First-principles data

Zn$_2$CdMgSe$_4$ [I$\bar{4}$2m, No. 121]; HSE06; calculated bandgap: 2.43 eV
Pu$_2$Tl$_3$Br$_8$ [C2/m, No. 12]; r2SCAN+U; calculated bandgap: 0.00 eV
Zn$_2$LiNaF$_6$ [C2/c, No. 15]; r²SCAN; calculated bandgap: 4.95 eV
ZnHg$_4$As$_2$Cl$_4$ [I$\bar{4}$, No. 82]; HSE06; calculated bandgap: 2.79 eV